Calculated properties

At the rev-vdW-DF2 level, Pd2Pt2Co in I4mm (remark: another spin order may be lower) shows a magnetic moment of 2.91 μB per formula unit.

According to revTPSS, BeAg2SiSe4 in I-42m has a magnetic moment of 0.00 μB per formula unit.

At the DFT-LDA level, Ni2PtCo3 in P3m1 (remark: another spin order may be lower) shows a magnetic moment of 6.60 μB per formula unit.

According to r2SCAN meta-GGA, half-Heusler NiErSb (remark: 4f moments left out) has a magnetic moment of 0.00 μB per formula unit.

At the r2SCAN meta-GGA level, GdZn3O4 in P-1 shows a magnetic moment of 0.00 μB per formula unit.

According to r²SCAN+U+rVV10, ReV7Cu8O32 in Cm (remark: the magnetic order is undecided) has a magnetic moment of 2.00 μB per formula unit.

At the r²SCAN+rVV10 level, CoCu2S2 in I-4m2 shows a magnetic moment of 0.00 μB per formula unit.

At the DFT (PBEsol) level, VCl in Fm-3m (remark: not the ground state) shows a magnetic moment of 3.37 μB per formula unit.

According to HSE12, YMn2Si2 in I4/mmm (remark: other calculations of this phase find no net moment) has a magnetic moment of 7.04 μB per formula unit.

At the r2SCAN meta-GGA level, TaFePt6 in P4/mmm shows a magnetic moment of 0.00 μB per formula unit.

According to r2SCAN meta-GGA, Sc7In2B10Bi in P3m1 has a magnetic moment of 0.00 μB per formula unit.

According to r2SCAN meta-GGA, Mn2NbHf in P4/mmm (remark: other calculations of this phase find no net moment) has a magnetic moment of 2.91 μB per formula unit.

At the DFT (PBE) level, Ir3Sc3Si4 in Im-3m shows a magnetic moment of 0.00 μB per formula unit.

According to r²SCAN+rVV10, BaMnB2O6 in R-3 has a magnetic moment of 0.00 μB per formula unit.

According to r2SCAN meta-GGA, Fe2SnSi3 in I4mm (remark: another spin order may be lower) has a magnetic moment of 2.13 μB per formula unit.

At the r²SCAN+rVV10 level, NaCrTiO4 in P21/m shows a magnetic moment of 0.00 μB per formula unit.

At the r²SCAN+U level, Co7Na5F24 in P-1 shows a magnetic moment of 6.00 μB per formula unit.

According to r²SCAN+U, V2YRbO6 in P4/mmm has a magnetic moment of 0.00 μB per formula unit.

At the r²SCAN+U level, Rh2MnLi2O5 in P3m1 shows a magnetic moment of 0.00 μB per formula unit.

At the r2SCAN meta-GGA level, Hf3PbC2 in P63/mmc shows a magnetic moment of 0.00 μB per formula unit.

According to r2SCAN meta-GGA, Co7Mn3Dy2 in R3m (remark: 4f moments left out) has a magnetic moment of 22.27 μB per formula unit.

According to DFT-LDA, Pt3Ni2In in P4/mmm has a magnetic moment of 0.00 μB per formula unit.

At the HSE06 hybrid DFT level, BaZnBO3F in P-6 shows a magnetic moment of 0.00 μB per formula unit.

According to MS-B86bl, AlNiPt2Co2 in C2/m (remark: another spin order may be lower) has a magnetic moment of 4.42 μB per formula unit.

At the r2SCAN meta-GGA level, ZnPdTi in P-62m shows a magnetic moment of 0.67 μB per formula unit.

At the r2SCAN meta-GGA level, MnFe2Co in I4/mmm shows a magnetic moment of 2.77 μB per formula unit.

According to r²SCAN+U+rVV10, CoSnF6·6H2O in P-1 has a magnetic moment of 3.00 μB per formula unit.

According to r2SCAN meta-GGA, Na3Sc2IrO6 in C2/m has a magnetic moment of 0.00 μB per formula unit.

According to r2SCAN meta-GGA, Pd4PtFe5 in Cmmm (remark: another spin order may be lower) has a magnetic moment of 17.36 μB per formula unit.

According to DFT (PBEsol), Zr4Hf2CsAs3Te6 in C2/m has a magnetic moment of 0.00 μB per formula unit.

At the r2SCAN meta-GGA level, NpPa2AcO8 in I-4m2 shows a magnetic moment of 0.00 μB per formula unit.

At the r²SCAN+rVV10 level, Sb2AsTe in P-3m1 shows a magnetic moment of 0.00 μB per formula unit.